Simulation summary

Mg<sub>4</sub>MnTe<sub>4</sub>Se(110) [I-4], top layer half a layer of Mn, then Te, from the bulk band edges; HSE06; conduction band minimum below the vacuum level: 4.03 eV